At the DD-r2SCANH level, Li2TlAsS4 (space group I-42m) (+1% biaxial strain in the (100) plane) shows an onset of strong absorption (10 per μm) of 4.221 eV, a reflectance at 589 nm of 16.54 %, a refractive index at 589 nm of 2.371, an extinction coefficient at 589 nm of 0.000, a refractive index at 193 nm of 2.480 and an extinction coefficient at 193 nm of 1.425. Experimentally, unstrained GeS (Pnma) has a refractive index of 3.48 (at 589 nm). According to rev-vdW-DF2, orthorhombic GeS (space group Pnma) (+5.4% shear strain between [010] and [001]) has an onset of strong absorption (10 per μm) of 1.787 eV, a reflectance at 589 nm of 44.83 %, a refractive index at 589 nm of 4.813, a refractive index at 193 nm of 1.167 and an extinction coefficient at 193 nm of 2.530. At the PBEsol level, LiAgAl2Sn2Se8 (space group Imm2, orthorhombic) (ε_[001] = +0.5%, uniaxial) shows an onset of strong absorption (10 per μm) of 2.114 eV, a reflectance at 589 nm of 29.54 %, a refractive index at 589 nm of 3.310, an extinction coefficient at 589 nm of 0.465, a refractive index at 193 nm of 1.613 and an extinction coefficient at 193 nm of 2.127. At the GW (G₀W₀@r2SCAN) level, Na3Ag3As2 (space group R-3m) (on the lattice of Na3Ag3Sb2) shows an onset of strong absorption (10 per μm) of 1.725 eV, a reflectance at 589 nm of 41.12 %, a refractive index at 589 nm of 4.059, an extinction coefficient at 589 nm of 1.408, a refractive index at 193 nm of 1.013 and an extinction coefficient at 193 nm of 1.551. According to HSE06, Rh4BiP3S4 (space group R3) has an onset of strong absorption (10 per μm) of 2.138 eV, a reflectance at 589 nm of 43.21 %, a refractive index at 589 nm of 4.804, an extinction coefficient at 589 nm of 0.386, a refractive index at 193 nm of 2.098 and an extinction coefficient at 193 nm of 2.091. At the HSE06 level, Fr2KScCl6 (space group Fm-3m, cubic) shows an onset of strong absorption (10 per μm) of 5.983 eV, a reflectance at 589 nm of 6.360 %, a refractive index at 589 nm of 1.675, an extinction coefficient at 589 nm of 0.000, a refractive index at 193 nm of 2.059 and an extinction coefficient at 193 nm of 0.834. According to PBEsol, TiGeO4 (space group C2/m, monoclinic) (ordering with C2/m symmetry, 75% of pairs unlike) has an onset of strong absorption (10 per μm) of 3.249 eV, a reflectance at 589 nm of 18.35 %, a refractive index at 589 nm of 2.498, an extinction coefficient at 589 nm of 0.000, a refractive index at 193 nm of 2.507 and an extinction coefficient at 193 nm of 1.132. At the HSE06 level, HfSn2SiO8 (space group Pmmn, orthorhombic) shows an onset of strong absorption (10 per μm) of 5.727 eV, a reflectance at 589 nm of 10.04 %, a refractive index at 589 nm of 1.927, an extinction coefficient at 589 nm of 0.000, a refractive index at 193 nm of 2.320 and an extinction coefficient at 193 nm of 0.299. At the HSE06 level, Cd5Hg3S8 (space group P3m1, trigonal) (ordering with P3m1 symmetry, 38% of pairs unlike) shows an onset of strong absorption (10 per μm) of 2.655 eV, a reflectance at 589 nm of 19.76 %, a refractive index at 589 nm of 2.549, an extinction coefficient at 589 nm of 0.333, a refractive index at 193 nm of 2.260 and an extinction coefficient at 193 nm of 1.145. According to HSEsol, Si4Ge3Sn (space group Cmm2, orthorhombic) has an onset of strong absorption (10 per μm) of 2.162 eV, a reflectance at 589 nm of 40.79 %, a refractive index at 589 nm of 4.501, a refractive index at 193 nm of 1.081 and an extinction coefficient at 193 nm of 2.834. According to HSEsol, Ba5BiPO2 (space group Cm, monoclinic) has an onset of strong absorption (10 per μm) of 2.244 eV, a reflectance at 589 nm of 30.34 %, a refractive index at 589 nm of 3.429, an extinction coefficient at 589 nm of 0.268, a refractive index at 193 nm of 1.347 and an extinction coefficient at 193 nm of 1.294.